Simulation summary

Q: What does optB88-vdW give for tetragonal intermetallic Zr<sub>4</sub>CoNi (I422)?
A: The unit cell volume is 218.1 Å³ and the number of atoms in the cell is 12.

Task: estimate the LDA+U result for cubic Sr<sub>2</sub>UCdO<sub>6</sub> (strontium uranium cadmium oxide) (Fm-3m).
Answer: unit cell volume (40 atoms) 595.9 Å³ and volume per atom 14.90 Å³